Simulation summary

At the PBEsol level, Fe4Pt3Ag2 (C2/m, No. 12) shows an average distance from the Ag site to its 12 nearest neighbors of 2.710 Å.